{"compound": "Ba3SeF3", "space_group": "No. 148", "method": "r2SCAN+rVV10", "electrons outside the atoms per formula unit": 0.35}
{"compound": "PrZnGa", "space_group": "P63/mmc", "method": "r2SCAN meta-GGA", "nearest neighbours (Zn–Ga) [Å]": 2.57, "nearest neighbours (Pr–Zn) [Å]": 3.23}
{"compound": "CuAlAsO", "space_group": "No. 129", "method": "r2SCAN meta-GGA", "colour CIELAB (L*)": 78, "colour CIELAB (a*)": -3, "colour CIELAB (b*)": -4, "colour CIELAB (C*)": 5}
{"compound": "Cs3As5O9", "space_group": "No. 157", "method": "r2SCAN meta-GGA", "shear modulus [GPa]": 8.8, "Young's modulus [GPa]": 22.5, "Poisson ratio": 0.27, "density [g/cm³]": 3.95, "hydrostatic bulk modulus [GPa]": 16.6, "universal anisotropy index": 0.10}
{"compound": "C10H8CdN2O2S2", "space_group": "P21/c", "method": "r2SCAN+rVV10", "energy above hull [meV/atom]": 351, "cohesive energy [eV/atom]": 4.81, "density [g/cm³]": 2.30}
{"compound": "Zn4BeS5", "space_group": "I-4m2", "method": "HSE06 hybrid DFT", "complexity factor of the electrons in HSE06": 1, "electron mass in HSE06, in the lightest direction [mₑ]": 0.23, "electron mass in HSE06, in the heaviest direction [mₑ]": 0.27, "least vertical distance from the electrons' band to the next, near its edge, in HSE06 [eV]": 0.33, "assured complexity factor of the electrons in HSE06": 1, "assured density-of-states mass of the electrons in HSE06 [mₑ]": 0.24}
{"compound": "6R-lead iodide", "method": "r2SCAN+rVV10", "energy of formation [eV/atom]": -0.7, "measured": "PbI2 (P-3m1): formation enthalpy -175.48 kJ/mol (298 K)"}
{"compound": "HgSnS3", "space_group": "P21/m", "method": "HSE06+D3", "energy of formation [eV/atom]": -0.4}
{"compound": "Mn0.25Sc0.75IrSi", "space_group": "No. 62", "system": "random-alloy phase", "method": "r2SCAN meta-GGA", "mixing energy [meV/atom]": 17.7, "interaction parameter [eV per shared site]": 0.283, "density [g/cm³]": 9.55, "volume above Vegard's law [%]": 0.3}
{"compound": "Sr3TiGeO7", "space_group": "No. 107", "method": "HSEsol", "mean electron mass [m_e]": 0.58}
{"compound": "tetragonal pentavanadium trisilicide", "system": "Si–V antisite pair, charge: 0", "method": "r2SCAN meta-GGA", "energy to exchange two nearby atoms [eV]": 2.71}
{"compound": "La2RhZn2", "space_group": "No. 12", "method": "r2SCAN meta-GGA", "wavelength (dip in reflectance) [nm]": 510, "reflectance (dip in reflectance) [%]": 48}
{"compound": "amorphous Ge16Sb13Se71", "method": "r2SCAN+rVV10", "remark": "a learned potential made the glass; this method failed its lab check; its conductivities tend to be low", "Allen-Feldman thermal conductivity at 300 K [W/(m K)]": 0.143, "thermal diffusivity at 300 K [mm²/s]": 0.111}
{"compound": "Mg2Ag2Sn", "space_group": "No. 127", "method": "r2SCAN meta-GGA", "plasma frequency [eV]": 6.43, "rms Fermi velocity [×10⁵ m/s]": 10.1, "resistivity times mean free path [×10⁻¹⁶ Ω m²]": 12.8, "lowest plasma frequency [eV]": 6.10, "highest plasma frequency [eV]": 7.06, "resistivity times mean free path along best axis [×10⁻¹⁶ Ω m²]": 11.4}
{"compound": "lithium nitridoferrate(II)", "space_group": "No. 2", "method": "r2SCAN meta-GGA", "electron density of states mass [m_e]": 3.9, "effective density of conduction states at 300 K [per cm³]": 1.9e+20, "distance to the next conduction band of its spin [eV]": 0.04, "hole mass [m_e]": 4.9, "hole density of states mass [m_e]": 4.0, "effective density of valence states at 300 K [per cm³]": 2e+20}
{"compound": "Zr2Zn2Ga", "space_group": "C2/m", "method": "r2SCAN meta-GGA", "permittivity at 633 nm (ε1)": 1.9, "permittivity at 633 nm (ε2)": 18}
{"compound": "LaW2As5", "space_group": "No. 2", "method": "r2SCAN+rVV10", "energy of formation [eV/atom]": -0.5}
{"compound": "KTb2CuS4", "space_group": "Cmcm", "method": "r2SCAN meta-GGA", "mean Bader basin volume (K) [Å³]": 20.0, "mean Bader basin volume (Tb) [Å³]": 16.1, "mean Bader basin volume (Cu) [Å³]": 13.5, "mean Bader basin volume (S) [Å³]": 29.4}
{"compound": "Co2InGa", "space_group": "P4/mmm", "method": "r2SCAN + spin-orbit coupling", "orbital moments (spins along a, Co) [μB]": 0.059, "orbital moments (spins along c, Co) [μB]": 0.055}
{"compound": "Ag3Zn2", "space_group": "No. 15", "method": "r2SCAN meta-GGA", "resistivity times mean free path along worst axis [×10⁻¹⁶ Ω m²]": 11.5}
{"compound": "ErMg2", "space_group": "No. 194", "system": "(10-11) face, terminated by half a layer of Mg over 2 Mg", "method": "r2SCAN meta-GGA", "tensile surface stress averaged over directions [N/m]": 0.6}
{"compound": "NbMoB", "space_group": "No. 63", "method": "r2SCAN meta-GGA", "reflectance (450 nm) [%]": 51, "reflectance (550 nm) [%]": 54, "reflectance (633 nm) [%]": 55, "reflectance (650 nm) [%]": 55}
{"compound": "LiSm9Ir4O24", "space_group": "I41", "method": "HSE06 hybrid DFT", "remark": "4f levels left out", "calculated least direct gap [eV]": 1.70}
{"compound": "Cd4SSe2Te", "space_group": "Amm2", "method": "SCAN", "calculated band gap [eV]": 0.5}
{"compound": "C11H17N5O5", "space_group": "No. 5", "method": "r2SCAN+rVV10", "volume [Å³/atom]": 8}
{"compound": "AgSr2Br5", "space_group": "No. 15", "method": "r2SCAN meta-GGA", "volume [Å³/atom]": 30}
{"compound": "P63/mmc GaSe(0001) on P-4m2 AlInP2(112) [zincblende (110)]", "method": "r2SCAN+rVV10", "work of separation [J/m²]": 0.22, "shortest distance across [Å]": 3.53, "interface dipole [eV]": -0.09}
{"compound": "Ni4N", "space_group": "Pm-3m", "method": "r2SCAN+DMFT at 600 K with a fixed double counting", "magnetic ions' share of the states at the poorer edge of the gap by DMFT, taken as 0 if there is no gap or a wide band sets it [%]": 0.00}
{"compound": "Sc6Cu5Ga", "space_group": "No. 65", "method": "r2SCAN meta-GGA", "states at the Fermi level [per eV per atom]": 0.61}
{"compound": "4H-SiC/amorphous Hf0.8Ca0.2O1.8 interface", "method": "r2SCAN with hybrid band edges", "remark": "a learned potential made the glass", "hole barrier [eV]": 2.389}
{"compound": "Zr3Te", "system": "(110) surface slab, about 10 Å thick, with S for the outermost Te", "method": "r2SCAN meta-GGA", "work function [eV]": 3.6}
{"compound": "SrRh3Si2", "space_group": "P6/mmm", "method": "r2SCAN meta-GGA", "colour CIELAB (L*)": 83, "colour CIELAB (a*)": -5, "colour CIELAB (b*)": 9, "colour CIELAB (C*)": 10}